DFT results

Q: What does r²SCAN+rVV10 give for C10H10CoN12O2 (space group P21/c, #14)?
A: The mean Bader charge (Co) is 1.40 e, the mean Bader charge (C) is 0.66 e, the mean Bader charge (O) is -1.27 e, the mean Bader charge (N) is -0.73 e and the mean Bader charge (H) is 0.32 e.